Calculated properties

| compound | symmetry | case | functional | result |
|---|---|---|---|---|
| Y3RhPt2Ga2Sn | Amm2 | - | r²SCAN | 450 nm reflectance 48 %; 550 nm reflectance 49 %; 633 nm reflectance 45 %; 650 nm reflectance 44 % |
| Pd3Si | Pm-3m | constrained to the Ni3Si lattice | MACE-MPA-0 (machine-learned potential) | frequency of the lowest Γ-point optical mode (negative values denote imaginary frequencies) 211.1 cm⁻¹ |
| AuIr2Nb2 | P4/mbm | - | r²SCAN | K0 229 GPa |
| Ca2N3Nb | C2/c | electron carriers | HSE06 with spin–orbit coupling | thermopower at 900 K for a doping level of 1e+18 cm⁻³ -630 μV/K; thermopower at 900 K for a doping level of 1e+19 cm⁻³ -432 μV/K; thermopower at 900 K for a doping level of 1e+20 cm⁻³ -241 μV/K; thermopower at 900 K for a doping level of 1e+21 cm⁻³ -88 μV/K |